Calculated properties

Ti$_5$Al$_2$ [C2/m, no. 12] by optB88-vdW (remark: doubtful: it includes the strain energy of another functional's geometry) => formation energy -0.27 eV/atom
Sc$_4$SbS$_2$ [Cmcm, no. 63] by r2SCAN => formation energy -1.58 eV/atom
InAsS [P21/m] by AM05 (remark: doubtful: it includes the strain energy of another functional's geometry) => formation energy -0.28 eV/atom
kesterite Cu$_2$BeSnS$_4$ by r2SCAN+rVV10 => formation energy -0.63 eV/atom